Calculated properties

Formula & Symmetry & Theory & Bader partial charge averaged over Y sites [e] & Bader partial charge averaged over Mn sites [e] & Bader partial charge averaged over C sites [e] & Bader partial charge averaged over P sites [e] \\
\hline
Mn$_{2}$YCP & Cmcm, No. 63 & r²SCAN & 1.85 & 0.64 & -1.71 & -1.43 \\